Simulation summary

Calculations on ordered W₀.₅Mo₀.₅Pt₂ (space group P4/mmm, tetragonal) (+2.4% [001] uniaxial strain) with SevenNet-l3i5 (machine-learned potential) yield a frequency of the lowest Γ-point optical mode (negative values denote imaginary frequencies) of 38.33 cm-1.
Calculations on BaSnF₄ (barium tin tetrafluoride) (space group Amm2, orthorhombic) with PBEsol+D3 yield a frequency of the lowest Γ-point optical mode (negative values denote imaginary frequencies) of 87.56 cm-1.
With rVV10, we obtain for Hf2TiSe4Te2 (space group P3m1) (+4.5% shear strain between [11-20] and [0001]) a frequency of the lowest Γ-point optical mode (negative values denote imaginary frequencies) of 13.35 cm-1.
Calculations on K₂HgSnSSe₃ (space group Cm, monoclinic) with r²SCAN yield a frequency of the lowest Γ-point optical mode (negative values denote imaginary frequencies) of 36.95 cm-1.
With PET-OMAD-S (machine-learned potential), we obtain for Nb5Al3 (space group I4/mcm) a frequency of the lowest Γ-point optical mode (negative values denote imaginary frequencies) of 59.31 cm-1.
Calculations on Cd₂ZnTe₃ (space group Cmc2₁, orthorhombic) with Stillinger-Weber (force field) yield a frequency of the lowest Γ-point optical mode (negative values denote imaginary frequencies) of 43.57 cm-1.
With PET-OMAD-S (machine-learned potential), we obtain for Y₃Rh₂Ag (space group P4/mmm, tetragonal) a frequency of the lowest Γ-point optical mode (negative values denote imaginary frequencies) of 59.90 cm-1.
Calculations on GeS₂ (germanium disulphide) (space group P3₁21, trigonal) ((0001) biaxial strain, ε = +1.5%) with HSE yield a frequency of the lowest Γ-point optical mode (negative values denote imaginary frequencies) of 43.60 cm-1.
With vdW-DF2, we obtain for Ca₂SrBr₆ (space group P6̄2m, hexagonal) a frequency of the lowest Γ-point optical mode (negative values denote imaginary frequencies) of -83.54 cm-1.
Calculations on B₆N₂P₂SbAs (space group P1, triclinic) with GGA-PBEsol yield a frequency of the lowest Γ-point optical mode (negative values denote imaginary frequencies) of 155.1 cm-1.
Calculations on ordered Mg₀.₅Hg₀.₅Te (space group Pmn2₁, orthorhombic) with PET-MAD-S 1.6 (machine-learned potential) yield a frequency of the lowest Γ-point optical mode (negative values denote imaginary frequencies) of 20.20 cm-1.
Calculations on ordered Mg₀.₅Zn₀.₅O (space group P3̄m1, trigonal) (-0.5% [0001] uniaxial strain) with GGA-PBEsol yield a frequency of the lowest Γ-point optical mode (negative values denote imaginary frequencies) of 83.01 cm-1, a κ_l,avg (300 K) of 6.372 W/m-K, a κ_L (⊥ c, 300 K) of 7.641 W/m-K, a κ_L,c(300 K) of 3.836 W/m-K and a mean κ_lat of the monoisotopic crystal at room temperature of 6.496 W/m-K.